Task: estimate the r2SCAN+rVV10 result for LiLu2AgO4 (P-3m1).
Answer: total magnetic moment 0.00 μB/formula unit

Q: What does GGA-PBEsol give for cubic EuCl₂?
A: The magnetic moment is 7.00 μB/formula unit.

Q: What does r2SCAN meta-GGA give for K₂CrSi₃O₉ (P1, #1) (remark: another spin order may be lower)?
A: The net moment per formula unit is 2.00 μB.

Q: What does HSE06 hybrid DFT give for NaInSnO₄ (Pnma, #62)?
A: The net moment m per formula unit is 0.00 μ_B.

Q: What does r2SCAN meta-GGA give for FeZn₁₂ (Im3̄, #204) (remark: another spin order may be lower)?
A: The total spin moment is 2.50 μB per formula unit.

Task: estimate the r2SCAN+U+rVV10 result for La₂NiReO₆ (R3̄, #148) (remark: the magnetic order is undecided).
Answer: magnetic moment 1.0 μB/formula unit

Task: estimate the r2SCAN+rVV10 result for Ta₄Si₂Te₅S₃ (P1, #1).
Answer: total magnetic moment per formula unit 0.00 μB

Q: What does r2SCAN meta-GGA give for Au₃Zn (P4/mbm, #127)?
A: The magnetic moment is 0.00 μB/formula unit.

Task: estimate the r2SCANh result for Hf₃PdPtAuAl₂Sb (P3m1, #156).
Answer: net magnetic moment 0.00 μB/formula unit

Task: estimate the GGA-PBE result for VO₂ (Fm3̄m, #225) (remark: another spin order may be lower).
Answer: magnetic moment per formula unit 1.00 μB

Q: What does DFT-LDA give for Fe₂RuGa (Fm3̄m, #225) (remark: another spin order may be lower)?
A: The net magnetisation is 4.67 μB per formula unit.

Q: What does r2SCAN meta-GGA give for CoNi14In7 (Amm2)?
A: The net moment per formula unit is 0.00 μB.

Task: estimate the r2SCAN meta-GGA result for Zr₃TlN (Cmcm, #63).
Answer: total magnetic moment 0.00 μB per formula unit

Task: estimate the r2SCAN+rVV10 result for Ca₃HfSn₂N₆ (P3̄m1, #164).
Answer: net moment m per formula unit 0.00 μ_B

Q: What does r2SCAN+SOC give for cubic BaFeO₃ (Pm3̄m, #221)?
A: The total spin moment per formula unit is 3.98 μB.

Q: What does vdW-DF-cx give for Ba2AsBr (R-3m)?
A: The net moment per formula unit is 0.00 μB.

Task: estimate the r2SCAN+rVV10 result for Y₂VTe₅ (Pbcm, #57).
Answer: total spin moment 0.00 μB/formula unit

Q: What does GGA-PBE give for Ti₄Fe₂As₃ (Amm2, #38)?
A: The net moment is 0.00 μB/formula unit.

Q: What does r2SCAN+rVV10 give for AcPtSb (P6₃mc, #186)?
A: The magnetic moment is 0.00 μB/formula unit.

Q: What does r2SCAN+U give for FeMoO4F (P4/nmm)?
A: The total magnetic moment is 0.00 μB/formula unit.

Q: What does r2SCAN meta-GGA give for Ba₂SnMo₂N₄ (I4/mmm, #139)?
A: The magnetic moment is 1.70 μB/formula unit.

Task: estimate the PBE+U result for LiHgVF6 (P-31c) (remark: another spin order may be lower).
Answer: total spin moment 2.00 μB per formula unit

Q: What does GGA-PBEsol give for MgCdTi₄O₈ (F4̄3m, #216) (remark: another spin order may be lower)?
A: The total magnetic moment is 1.84 μB/formula unit.

Q: What does GGA-PBE give for Co₂AgSn (Fm3̄m, #225) (remark: not the ground state)?
A: The total magnetic moment is 1.65 μB per formula unit.